At the r2SCAN level, tetragonal PuGe$_{2}$ [I4$_{1}$/amd, No. 141] shows an unsigned on-site spin magnetic moment (Pu, w/ SOC) of 4.86 μB.

According to r²SCAN+rVV10, F-43m BeSe(111)A on Fd-3m Ge(111), fit 4 has a work of separation of 1.00 J/m^2, a minimum distance across the interface d$_{min}$ of 2.34 angstrom and a potential step due to the interface dipole of -1.32 eV.

At the r2SCAN level, triclinic Nb$_{3}$W$_{2}$Mo$_{2}$ [P-1, No. 2] shows a CIELAB lightness of 81, a CIELAB a* (+ red, − green) of 2, a yellowness (b*) of 0.00 and a colour coordinate C* (CIELAB) of 2.

At the r²SCAN+D4 level, tetragonal Li$_{3}$PO$_{4}$ [I-42m, No. 121] shows a calculated minimum direct band gap of 7.510 eV. In experiments on Li3PO4 (γ, Pnma), the band gap is 8.0 eV (single crystal).

At the r2SCAN level, monoclinic Mn$_{3}$FeAs$_{4}$ [P2/m, No. 10] shows a saturation magnetization of 1.15 T and a Fermi-level spin polarization of 1 %.

According to r²SCAN+rVV10, Cs2LiAmAt6 [Fm-3m] has an At 6p orbital occupancy per atom of 5.4 and a band center ε_6p − E$_{VBM}$ of occupied At states of -1.57 eV.

According to r²SCAN+rVV10, K2CuP [Cmcm] (at 300 K) has a lattice contribution to the thermal conductivity of 2.0 W/mK, a κ$_{lat}$ without phonon-isotope scattering of 2.0 W/mK, a lattice contribution to the thermal conductivity with 100 nm grains of 1.7 W/mK, a lattice heat diffusivity of 1.3 mm²/s, a C$_{V}$ of 1.55 MJ/(m³ K) and a specific-heat-weighted anharmonic phonon linewidth in percent of frequency of 2.8.

At the PBEsol level, tetragonal SrPt$_{2}$GeSi [P4/nmm, No. 129] shows an E$_{form}$ of -0.88 eV per atom.

At the r²SCAN+D3(BJ) level, hexagonal CaAuAs [P-62m, No. 189] (remark: doubtful) shows an electronic DOS in a window of about ±0.2 eV centered on the Fermi energy of 0.090 states/eV per atom.

At the r2SCAN level, K2SnAs2 [Ibam] shows a Hill shear modulus of 8.19 GPa, a VRH-averaged elastic modulus E of 21.74 GPa, a VRH Poisson's ratio of 0.328, a polycrystalline longitudinal sound velocity of 3.071 km/s and a v$_{t}$ (polycrystal) of 1.554 km/s.

According to PBEsol+DMFT at 600 K with a fixed double counting, NbMoMnB2 [P4/mbm] (double counting: fixed, kelvin: 600) has a proportion of states on the magnetic ions at the poorer edge of the DMFT band gap, defined as 0 if the gap is absent or set by a broad band of 0.00 %.

According to r2SCAN, monoclinic CoZr$_{2}$S$_{4}$ [Cm, No. 8] has a shear modulus of 38.3 GPa, a Young's modulus of 97.1 GPa, a Poisson's ratio of 0.27, a crystal density of 4.51 g/cm^3, a hydrostatic bulk modulus of 67.9 GPa and a universal anisotropy index A^U of 1.3.

According to r²SCAN shifted to the HSE06 gap, Li4CaN2 [I41/amd] has a calculated optical absorption onset relative to E$_{g}$ of 0.23 eV, an E$_{onset}$ (direct absorption, α = 10/μm) of 2.79 eV, a direct contribution to the absorption coefficient at 589 nm of 0.00 per μm and a limiting efficiency of a 0.5-micrometre-thick solar cell based on the direct absorption spectrum of 11.5 %.

According to r2SCAN, Mg2Pt8Sb [P4/mmm] has a density of states at the Fermi energy of 0.72 per eV per atom.

According to r²SCAN+rVV10, the copper(001)/aluminum fluoride (01−12) (rhombohedral trifluoride type) interface has an interfacial distance of 2.06 angstrom.

At the r2SCAN level, orthorhombic Co$_{3}$Ir [Amm2, No. 38] shows a crystal density of 13.00 g/cm^3, an atomisation energy per atom of 5.30 eV per atom and a density of states at the Fermi level of 0.83 per eV per atom.

At the GW (G0W0@r²SCAN) level, Ba4Bi2O [I4/mmm] shows a calculated VBM–CBM gap of 1.38 eV.

At the r2SCAN level, monoclinic Cu$_{2}$ZrTeSe$_{2}$ [C2/m, No. 12] shows a m$_{e}$* of 0.83 m₀.

At the r2SCAN level, tetragonal Zn$_{5}$Ga$_{2}$ [I4/mmm, No. 139] shows a crystal density of 7.27 g/cm^3.

According to r²SCAN+D4, tetragonal ordered Ba$_{0.8}$Ca$_{0.2}$Se [I4/mmm, No. 139] has a calculated VBM–CBM gap of 2.30 eV.

According to r2SCAN, FeSbS [P21/c] has an energy offset between the first and second valence bands of 0.00 eV.

At the r2SCAN level, rhombohedral LaMoN$_{3}$ [R3c, No. 161] (for T = 600 K) shows a lattice contribution to the thermal conductivity of 2.9 W/mK, a κ$_{lat}$ without phonon-isotope scattering of 3.0 W/mK, a lattice contribution to the thermal conductivity with 100 nm grains of 2.6 W/mK, a lattice heat diffusivity of 1.0 mm²/s, a C$_{V}$ of 2.91 MJ/(m³ K) and a specific-heat-weighted anharmonic phonon linewidth in percent of frequency of 5.4.

According to r2SCAN, tetragonal Ta$_{8}$Au(110) [I4/mmm, No. 139] (film 13.6 angstroms in thickness) has an average distance from each atom to its closest neighbor of 2.815 angstrom, a film thickness measured between the outermost atomic centers of 11.29 angstrom and a smallest interatomic separation of 2.787 angstrom.

According to r²SCAN shifted to the HSE06 gap, orthorhombic Cs$_{2}$Be$_{3}$S$_{4}$ [Ibam, No. 72] has a refractive index in the long-wavelength limit of 2.06, a high-frequency dielectric constant of 4.26, an index of refraction n for 589 nm light of 2.12, a long-wavelength refractive-index anisotropy of 0.030, a birefringence Δn at 589 nm of 0.031 and an Abbe number of 29.